Calculated properties

| formula | space group | method | bare Drude plasma energy [eV] | smallest principal Drude plasma energy ħω_p [eV] | lowest plasmon energy [eV] | −ε′/ε″ (633 nm) | solar absorptance α_s (opaque) [%] | visible light transmittance of a 10 nm film [%] |
|---|---|---|---|---|---|---|---|---|
| hexagonal Y3Au2In3 | P-62m | r2SCAN | 4.08 | 3.08 | 12.83 | 0.56 | 38 | 32 |
| monoclinic AuAlSn | C2/m | r2SCAN | 6.07 | 4.91 | 13.31 | 0.56 | 27 | 12 |